Calculated properties

Compound, Functional, Remark, Result, expt.
trigonal Si3N4 (10-10) on top of trigonal MgO2H2 (0001), r²SCAN+rVV10, -, work of separation 1.50 J/m^2; minimum interfacial distance 1.62 Å; dipole potential step across the interface 3.93 eV, -
cubic GaN (110) on top of cubic K2O (110), r²SCAN+rVV10, -, work of separation 1.64 J/m^2; minimum interfacial distance 1.89 Å; dipole potential step across the interface 4.22 eV, -
hexagonal TiB2 (10-11) on top of cubic Nb3Sn (110), r²SCAN+rVV10, -, work of separation 4.58 J/m^2; minimum interfacial distance 2.26 Å; contact potential difference Φ(TiB2) − Φ(Nb3Sn) 0.90 eV, -
Ta2O5 (100) covered by Na (110), r²SCAN+rVV10, this method failed its lab check, work of separation 1.02 J/m^2; metal–substrate work of adhesion W_a (not exceeding 2σ_metal) 0.53 J/m^2; angle of contact 0 °, -
cubic GeTe (111) on top of trigonal SrZn2P2 (0001), r²SCAN+rVV10, -, work of separation 0.610 J/m^2; minimum interfacial distance 2.47 Å; dipole potential step across the interface -0.518 eV, -
"Im-3m Li(100) on Fm-3m Ag(100), fit 3", r²SCAN+rVV10, -, work of separation 1.73 J/m^2; minimum interfacial distance 2.63 Å; contact potential difference Φ(Li) − Φ(Ag) -1.21 eV, -
"monoclinic TaAs2 (20-1) on top of monoclinic NbAs2 (10-1), fit 4", r²SCAN+rVV10, -, work of separation 1.40 J/m^2; minimum interfacial distance 2.43 Å; contact potential difference Φ(TaAs2) − Φ(NbAs2) 0.0351 eV, -
trirutile ZnSb2O6 (100) on top of orthorhombic Ag2GeS3 (110), r²SCAN+rVV10, -, work of separation 1.01 J/m^2; minimum interfacial distance 1.85 Å; dipole potential step across the interface 0.461 eV, -
tetragonal Pb2ZrTiO6 (110) [perovskite (100)] on top of cubic NaCl (110), r²SCAN+rVV10, -, work of separation 0.76 J/m^2; minimum interfacial distance 2.33 Å; dipole potential step across the interface -0.25 eV, -
1T-PdTe2 (0001) on top of orthorhombic HfGeTe4 (010), r²SCAN+rVV10, this method failed a lab check: work of separation, work of separation 0.261 J/m^2, -
fluorite CaF2 (111) on top of antifluorite Na2Te (111), r²SCAN+rVV10, -, work of separation 0.259 J/m^2; minimum interfacial distance 2.27 Å; dipole potential step across the interface -0.0537 eV, -
double-layer CrAgP2Se6, r²SCAN+rVV10, this method failed a lab check: work of separation, work of separation 0.259 J/m^2, -
Cmcm VB(010) on P-62m Pd2Si(10-10), r²SCAN+rVV10, -, work of separation 4.27 J/m^2; minimum interfacial distance 2.14 Å; contact potential difference Φ(VB) − Φ(Pd2Si) -0.87 eV, -
B-terminated ReB2 (0001) covered by Sb (0001), r²SCAN+rVV10, -, work of separation 0.47 J/m^2; metal–substrate work of adhesion W_a (not exceeding 2σ_metal) 0.47 J/m^2; angle of contact 55 °, -
C15 PrMg2 (111) on top of hexagonal CaTa4O11 (11-20), r²SCAN+rVV10, this method failed a lab check: work of separation, work of separation 2.10 J/m^2, -
fcc Pt (111) on top of hexagonal AlN (11-20), r²SCAN+rVV10, this method failed a lab check: work of separation, work of separation 2.93 J/m^2, -
"fcc Pt (110) on top of B2 HoMg (110), fit 2", r²SCAN+rVV10, -, work of separation 5.00 J/m^2; minimum interfacial distance 2.47 Å; contact potential difference Φ(Pt) − Φ(HoMg) 1.68 eV, -
hexagonal MoTe2 (0001) on top of tetragonal ZrO2 (101), r²SCAN+rVV10, -, work of separation 0.51 J/m^2; minimum interfacial distance 3.26 Å; dipole potential step across the interface -0.50 eV, -
NaTl-type LiGa (110) on top of zinc-blende AlSb (110), r²SCAN+rVV10, this method failed a lab check: work of separation, work of separation 1.43 J/m^2, -
YF3 (010) covered by La (001), r²SCAN+rVV10, this method failed a lab check: a work of adhesion's change between two substrates, work of separation 0.68 J/m^2; metal–substrate work of adhesion W_a (not exceeding 2σ_metal) 0.68 J/m^2; angle of contact 101 °, -
Pm-3m KMnF3(100) on Pnma CsPbBr3(010), r²SCAN+rVV10, -, work of separation 0.664 J/m^2; minimum interfacial distance 2.69 Å; dipole potential step across the interface -0.921 eV, -
P63/mmc Mg(0001) on P-6m2 NbN(10-11), r²SCAN+rVV10, -, work of separation 2.32 J/m^2; minimum interfacial distance 2.42 Å; contact potential difference Φ(Mg) − Φ(NbN) 0.20 eV, -
double-layer LiAuI4, r²SCAN+rVV10, -, work of separation 0.256 J/m^2; interfacial shear stiffness 17.0 GPa/nm; interlayer distance between facing atomic planes 2.863 Å, -
hexagonal MoN (10-10) on top of fcc Al (100), r²SCAN+rVV10, -, work of separation 3.32 J/m^2; minimum interfacial distance 1.97 Å, -
Fm-3m NdS(100) on R-3c NaNO3(10-14), r²SCAN+rVV10, this method failed a lab check: work of separation, work of separation 1.65 J/m^2, -
pyrite-type PdAs2 (100) on top of C49 ZrSi2 (010), r²SCAN+rVV10, -, work of separation 2.70 J/m^2; minimum interfacial distance 2.64 Å, -
rhombohedral MnTiO3 (10-14) on top of cubic Cs2SnCl6 (110), r²SCAN+rVV10, -, work of separation 0.365 J/m^2; minimum interfacial distance 2.66 Å; dipole potential step across the interface 0.480 eV, -
"I-42d AgInTe2(110) on Fm-3m PbTe(110), fit 2", r²SCAN+rVV10, -, work of separation 0.703 J/m^2; minimum interfacial distance 2.81 Å; dipole potential step across the interface 0.388 eV, -
rhombohedral MgCN2 (01-12) on top of trigonal CaCd2P2 (10-11), r²SCAN+rVV10, -, work of separation 0.45 J/m^2; minimum interfacial distance 2.44 Å; dipole potential step across the interface -0.47 eV, -
rutile-type SiO2 (100) covered by Ag (111), r²SCAN+rVV10, this method failed a lab check: a work of adhesion's change between two substrates, work of separation 0.37 J/m^2; metal–substrate work of adhesion W_a (not exceeding 2σ_metal) 0.37 J/m^2; angle of contact 134 °, "Ag on SiO2: work of adhesion = 0.174 J/m² (1373 K, liquid metal, in He-5%H2, sessile drop)"
P-6m2 NbN(10-11) on Pm-3n Mo3Si(110), r²SCAN+rVV10, -, work of separation 5.03 J/m^2; minimum interfacial distance 2.06 Å; contact potential difference Φ(NbN) − Φ(Mo3Si) 0.11 eV, -
antiperovskite Sr3BiN (110) on top of tetragonal HgCdTe2 (112) [zincblende (110)], r²SCAN+rVV10, -, work of separation 0.75 J/m^2; minimum interfacial distance 2.07 Å, -